Calculated properties

Ca2AgScTe4 (space group P2/m), electrons as charge carriers
functional: HSE06 with spin–orbit coupling
600 K Seebeck coefficient when doped to 1e+18 carriers per cubic centimeter: -562 μV K⁻¹
600 K Seebeck coefficient when doped to 1e+19 carriers per cubic centimeter: -366 μV K⁻¹
600 K Seebeck coefficient when doped to 1e+20 carriers per cubic centimeter: -174 μV K⁻¹
600 K Seebeck coefficient when doped to 1e+21 carriers per cubic centimeter: -50 μV K⁻¹

KAl(CO3)(OH)2 (space group Cmcm), holes
functional: HSE06 with spin–orbit coupling
600 K Seebeck coefficient when doped to 1e+18 carriers per cubic centimeter: 765 μV K⁻¹
600 K Seebeck coefficient when doped to 1e+19 carriers per cubic centimeter: 566 μV K⁻¹
600 K Seebeck coefficient when doped to 1e+20 carriers per cubic centimeter: 369 μV K⁻¹
600 K Seebeck coefficient when doped to 1e+21 carriers per cubic centimeter: 178 μV K⁻¹

Y6Ge3S14 (space group P3), electrons as charge carriers
functional: r²SCAN with spin–orbit coupling
600 K Seebeck coefficient when doped to 1e+18 carriers per cubic centimeter: -663 μV K⁻¹
600 K Seebeck coefficient when doped to 1e+19 carriers per cubic centimeter: -465 μV K⁻¹
600 K Seebeck coefficient when doped to 1e+20 carriers per cubic centimeter: -270 μV K⁻¹
600 K Seebeck coefficient when doped to 1e+21 carriers per cubic centimeter: -97 μV K⁻¹

Ge3TeSe2 (space group P2_1/m), mobile holes (h⁺)
functional: HSE06 with spin–orbit coupling
600 K Seebeck coefficient when doped to 1e+18 carriers per cubic centimeter: 97 μV K⁻¹
600 K Seebeck coefficient when doped to 1e+19 carriers per cubic centimeter: 336 μV K⁻¹
600 K Seebeck coefficient when doped to 1e+20 carriers per cubic centimeter: 154 μV K⁻¹
600 K Seebeck coefficient when doped to 1e+21 carriers per cubic centimeter: 34 μV K⁻¹

Sr2MgBi2 (space group Cmc21), electrons
functional: HSE06 with spin–orbit coupling
600 K Seebeck coefficient when doped to 1e+18 carriers per cubic centimeter: -373 μV K⁻¹
600 K Seebeck coefficient when doped to 1e+19 carriers per cubic centimeter: -220 μV K⁻¹
600 K Seebeck coefficient when doped to 1e+20 carriers per cubic centimeter: -97 μV K⁻¹

ordered MoSe0.5S1.5 (space group P3m1), electrons as charge carriers
functional: r²SCAN with spin–orbit coupling
remark: The undoped crystal's own electrons and holes change the coefficient by 10 μV/K or more up to 10¹⁹ per cm³ at 900 K, and the second set's often at heavier doping and lower temperature too. Those values hang on the gap, and on giving electrons and holes the same relaxation time. r2SCAN usually makes a gap too narrow. HSE06 gives these bands a gap of 1.16 eV
600 K Seebeck coefficient when doped to 1e+18 carriers per cubic centimeter: -627 μV K⁻¹
600 K Seebeck coefficient when doped to 1e+19 carriers per cubic centimeter: -432 μV K⁻¹
600 K Seebeck coefficient when doped to 1e+20 carriers per cubic centimeter: -241 μV K⁻¹
600 K Seebeck coefficient when doped to 1e+21 carriers per cubic centimeter: -108 μV K⁻¹

Cu2HgSiSeS3 (space group Cm), holes
functional: r²SCAN with spin–orbit coupling
remark: The undoped crystal's own electrons and holes change the coefficient by 10 μV/K or more up to 10¹⁸ per cm³ at 600 K and up to 10¹⁹ at 900 K, and the second set's often at heavier doping and lower temperature too. Those values, of which some even have their sign reversed, hang on the gap, and on giving electrons and holes the same relaxation time. r2SCAN usually makes a gap too narrow. HSE06 gives these bands a gap of 1.39 eV
600 K Seebeck coefficient when doped to 1e+18 carriers per cubic centimeter: 597 μV K⁻¹
600 K Seebeck coefficient when doped to 1e+19 carriers per cubic centimeter: 539 μV K⁻¹
600 K Seebeck coefficient when doped to 1e+20 carriers per cubic centimeter: 347 μV K⁻¹
600 K Seebeck coefficient when doped to 1e+21 carriers per cubic centimeter: 174 μV K⁻¹

YPS (space group Pnma), electrons as charge carriers
functional: r²SCAN with spin–orbit coupling
remark: The undoped crystal's own electrons and holes change the coefficient by 10 μV/K or more up to 10¹⁸ per cm³ at 600 K and up to 10¹⁹ at 900 K, and the second set's often at heavier doping and lower temperature too. Those values hang on the gap, and on giving electrons and holes the same relaxation time. r2SCAN usually makes a gap too narrow. HSE06 gives these bands a gap of 0.89 eV
600 K Seebeck coefficient when doped to 1e+18 carriers per cubic centimeter: -417 μV K⁻¹
600 K Seebeck coefficient when doped to 1e+19 carriers per cubic centimeter: -340 μV K⁻¹
600 K Seebeck coefficient when doped to 1e+20 carriers per cubic centimeter: -151 μV K⁻¹
600 K Seebeck coefficient when doped to 1e+21 carriers per cubic centimeter: -44 μV K⁻¹

BaSrGaGeN (space group P21/m), holes
functional: r²SCAN with spin–orbit coupling
remark: The undoped crystal's own electrons and holes change the coefficient by 10 μV/K or more up to 10¹⁹ per cm³ at 300 K, up to 10²⁰ at 600 K and up to 10²⁰ at 900 K, and the second set's often at heavier doping and lower temperature too. Those values hang on the gap, and on giving electrons and holes the same relaxation time. r2SCAN usually makes a gap too narrow. HSE06 gives these bands a gap of 0.37 eV
600 K Seebeck coefficient when doped to 1e+18 carriers per cubic centimeter: 94 μV K⁻¹
600 K Seebeck coefficient when doped to 1e+19 carriers per cubic centimeter: 129 μV K⁻¹
600 K Seebeck coefficient when doped to 1e+20 carriers per cubic centimeter: 156 μV K⁻¹
600 K Seebeck coefficient when doped to 1e+21 carriers per cubic centimeter: 30 μV K⁻¹

ordered CaSe0.5S0.5 (space group P4/nmm), mobile holes (h⁺)
functional: HSE06 with spin–orbit coupling
600 K Seebeck coefficient when doped to 1e+18 carriers per cubic centimeter: 567 μV K⁻¹
600 K Seebeck coefficient when doped to 1e+19 carriers per cubic centimeter: 371 μV K⁻¹
600 K Seebeck coefficient when doped to 1e+20 carriers per cubic centimeter: 190 μV K⁻¹
600 K Seebeck coefficient when doped to 1e+21 carriers per cubic centimeter: 62 μV K⁻¹

YBiSe3 (space group P2_1/m), mobile holes (h⁺)
functional: HSE06 with spin–orbit coupling
600 K Seebeck coefficient when doped to 1e+18 carriers per cubic centimeter: 545 μV K⁻¹
600 K Seebeck coefficient when doped to 1e+19 carriers per cubic centimeter: 348 μV K⁻¹
600 K Seebeck coefficient when doped to 1e+20 carriers per cubic centimeter: 162 μV K⁻¹
600 K Seebeck coefficient when doped to 1e+21 carriers per cubic centimeter: 63 μV K⁻¹

ordered MoTe1.5Se0.5 (space group P3m1), electrons as charge carriers
functional: HSE06 with spin–orbit coupling
600 K Seebeck coefficient when doped to 1e+18 carriers per cubic centimeter: -642 μV K⁻¹
600 K Seebeck coefficient when doped to 1e+19 carriers per cubic centimeter: -446 μV K⁻¹
600 K Seebeck coefficient when doped to 1e+20 carriers per cubic centimeter: -260 μV K⁻¹
600 K Seebeck coefficient when doped to 1e+21 carriers per cubic centimeter: -104 μV K⁻¹